{"formula": "HfTaSi", "sg": "Amm2", "xc": "CHGNet 0.3.0 (machine-learned potential)", "unit cell volume (Z = 4) [Å³]": 209.9}
{"formula": "cubic calcium monotelluride", "sg": "F-43m, No. 216", "xc": "GGA-PBEsol", "unit cell volume [Å³]": 345.1, "number of formula units Z": 4}